Computed values

[r2SCAN+rVV10] Cr2BrCl4F [P1]: crystallographic density D_x = 3.25 g/cm^3, energy relative to the most stable decomposition products = 41 meV per atom, cohesive energy E_c = 3.61 eV/atom
[r2SCAN+U] CoAg2Cl4 [I-42m]: crystallographic density D_x = 3.61 g/cm^3, energy relative to the most stable decomposition products = 44 meV per atom
[r2SCAN+rVV10] YCr2Si2 [I4/mmm]: crystallographic density D_x = 4.92 g/cm^3, energy relative to the most stable decomposition products = -76 meV per atom, cohesive energy E_c = 4.87 eV/atom, electronic density of states at the Fermi level N(E_F) = 0.43 per eV per atom
[r²SCAN] LaCoNi4 [P-6m2]: crystallographic density D_x = 8.51 g/cm^3, energy relative to the most stable decomposition products = 68 meV per atom, cohesive energy E_c = 4.68 eV/atom, electronic density of states at the Fermi level N(E_F) = 0.86 per eV per atom
[r²SCAN] BiSnGaBa [I4/mmm]: crystallographic density D_x = 6.93 g/cm^3, energy relative to the most stable decomposition products = 61 meV per atom, cohesive energy E_c = 3.14 eV/atom, electronic density of states at the Fermi level N(E_F) = 0.41 per eV per atom
[r²SCAN] AlAgMg [Cmcm]: crystallographic density D_x = 4.89 g/cm^3, energy relative to the most stable decomposition products = -11 meV per atom, cohesive energy E_c = 2.88 eV/atom, electronic density of states at the Fermi level N(E_F) = 0.21 per eV per atom
[r2SCAN+rVV10] ZrAu2Zn [Fm-3m]: crystallographic density D_x = 13.02 g/cm^3, energy relative to the most stable decomposition products = 0 meV per atom, cohesive energy E_c = 4.33 eV/atom, electronic density of states at the Fermi level N(E_F) = 0.38 per eV per atom
[r²SCAN] Fe4Ta7Si2C7 [I4/mmm]: crystallographic density D_x = 11.87 g/cm^3, energy relative to the most stable decomposition products = 52 meV per atom, cohesive energy E_c = 7.35 eV/atom, electronic density of states at the Fermi level N(E_F) = 0.28 per eV per atom
[r²SCAN] Cs3Sb [P6_3/mmc]: crystallographic density D_x = 3.839 g/cm^3, nearest-neighbor distance averaged over all atoms = 3.877 Å, lattice constant a = 6.645 Å, c = 11.77 Å, average first-shell bond length around the Cs site = 4.213 Å [experimental value: Cs3Sb (cubic): density = 4.4 g/cm³]
[r²SCAN] Co9H [I4/mmm]: crystallographic density D_x = 8.82 g/cm^3, cohesive energy E_c = 4.45 eV/atom, electronic density of states at the Fermi level N(E_F) = 0.64 per eV per atom
[r²SCAN] AuPdCa2 [Amm2]: crystallographic density D_x = 6.56 g/cm^3, cohesive energy E_c = 3.71 eV/atom, electronic density of states at the Fermi level N(E_F) = 0.38 per eV per atom
[r²SCAN] GaHfNi2 [Fm-3m]: crystallographic density D_x = 11.11 g/cm^3, cohesive energy E_c = 5.18 eV/atom, electronic density of states at the Fermi level N(E_F) = 0.68 per eV per atom